DFT results

| crystal | symmetry | method | volume-specific absorption cross-section σ_abs/V of a small sphere in H₂O (400–700 nm) [μm²/μm³] | volume-specific absorption cross-section σ_abs/V of a small sphere in H₂O (700–1350 nm) [μm²/μm³] |
|---|---|---|---|---|
| Au7 Ge2 Sn2 | C2/m, no. 12 | r2SCAN | 13 | 2.6 |
| ordered La2Br2.5Cl0.5 | C2/m, no. 12 | r²SCAN+rVV10 | 36 | 11 |
| MgZrPd4Zn2 | P4/mmm | r2SCAN | 17 | 7.1 |
| Co1 Cu1 Ti1 | Cmcm, no. 63 | r2SCAN | 12 | 4.5 |
| ordered Sr2.5Ca0.5As2 | Immm, no. 71 | r²SCAN+rVV10 | 8.4 | 1.5 |
| Pt3 Sc4 | R-3, no. 148 | r2SCAN | 21 | 5.0 |
| Ga1 Ru3 Y3 | Cmcm, no. 63 | r2SCAN | 14 | 4.3 |
| Ag1 Ga6 Sc1 | Cmmm, no. 65 | r2SCAN | 8.6 | 2.1 |
| Au4 Ba2 Ga1 In2 | I4/mmm, no. 139 | r2SCAN | 26 | 4.9 |
| Rh1 Sn1 Zr1 | P-62c, no. 190 | r2SCAN | 10 | 3.3 |
| Mg1 Pt3 Si4 Y2 | P-4m2, no. 115 | r2SCAN | 17 | 9.1 |
| Ga5 Rh6 Zn1 | Cmmm, no. 65 | r2SCAN | 15 | 6.5 |
| S4 Si1 Y5 | I4/m, no. 87 | r2SCAN | 20 | 25 |
| Ba3 Pd4 Zn7 | C2/m, no. 12 | r2SCAN | 28 | 5.6 |
| Ba2 Cu1 S3 | Immm, no. 71 | r²SCAN+rVV10 | 5.8 | 11 |
| In1 Rh2 Ti1 | I4/mmm, no. 139 | r2SCAN | 9.0 | 4.9 |
| Ge3 Ir1 Sr1 | I4mm, no. 107 | r2SCAN | 18 | 4.3 |
| NbVRh | Imma | r2SCAN | 9.5 | 3.2 |
| La5 S1 Sb4 | I4/m, no. 87 | r²SCAN+rVV10 | 12 | 3.5 |
| Al9 Ni2 Y3 | Immm, no. 71 | r2SCAN | 13 | 4.7 |
| In4 Mg3 Sn4 | C2/m, no. 12 | r2SCAN | 8.0 | 1.7 |
| TiTaS4 | C2/m | r²SCAN+rVV10 | 19 | 6.8 |
| Au5 Ga2 Zn2 | C2/m, no. 12 | r2SCAN | 16 | 3.1 |
| Ba2 In1 N1 Rh1 | P4/mmm, no. 123 | r²SCAN+rVV10 | 29 | 7.5 |
| Ba1 Bi2 Pd5 | Immm, no. 71 | r2SCAN | 23 | 6.5 |
| Ca2 Pd1 Pt3 | R-3m, no. 166 | r2SCAN | 20 | 4.7 |
| Ge2 S1 Te2 | Cmc21, no. 36 | r²SCAN+rVV10 | 11 | 7.3 |
| In2 Mg9 Sn1 | P4/mmm, no. 123 | r2SCAN | 8.1 | 2.6 |
| Rh1 Ta4 W1 | P4/mmm, no. 123 | r2SCAN | 13 | 3.7 |
| Ag1 Au1 Ti1 | P4/nmm, no. 129 | r2SCAN | 15 | 3.9 |
| Al6 Cu3 Rh1 | P3m1, no. 156 | r2SCAN | 11 | 7.0 |
| Fe1 Pt2 Zr1 | I4/mmm, no. 139 | r2SCAN | 11 | 4.3 |